First-principles data

Compound; Symmetry; Functional; Volume [Å³ per atom]
CoMg4NiO6; C2/m; DFT-HSE06; 9.3
Be2C3; Pnnm; DFT (LDA); 7.9